DFT results

CaRh4Si3 (P4/mmm, #123) was studied in r2SCAN meta-GGA, where its plasma frequency ωp equals 4.63 eV, its vF,rms equals 6.14 ×10⁵ m/s, its product of electrical resistivity ρ and carrier mean free path λ equals 14.7 ×10⁻¹⁶ Ω m², its smallest intraband plasma frequency equals 4.57 eV, its highest plasma frequency ωp in any direction equals 4.75 eV and its ρ0λ along the best axis equals 14.6 ×10⁻¹⁶ Ω m². Ca5PtAu2 (Pbam, #55) was studied in r2SCAN meta-GGA, where its plasma frequency ωp equals 3.03 eV, its vF,rms equals 4.39 ×10⁵ m/s, its product of electrical resistivity ρ and carrier mean free path λ equals 25.0 ×10⁻¹⁶ Ω m², its smallest intraband plasma frequency equals 2.55 eV, its highest plasma frequency ωp in any direction equals 3.27 eV and its ρ0λ along the best axis equals 22.0 ×10⁻¹⁶ Ω m². Y5CuSe4 (C2/m) was studied in r2SCAN meta-GGA, where its plasma frequency ωp equals 2.08 eV, its vF,rms equals 3.21 ×10⁵ m/s, its product of electrical resistivity ρ and carrier mean free path λ equals 39.8 ×10⁻¹⁶ Ω m², its smallest intraband plasma frequency equals 1.80 eV, its highest plasma frequency ωp in any direction equals 2.41 eV and its ρ0λ along the best axis equals 31.5 ×10⁻¹⁶ Ω m². SrPt6P2 (Pa-3) was studied in r2SCAN meta-GGA, where its plasma frequency ωp equals 1.89 eV, its vF,rms equals 2.51 ×10⁵ m/s and its product of electrical resistivity ρ and carrier mean free path λ equals 36.8 ×10⁻¹⁶ Ω m².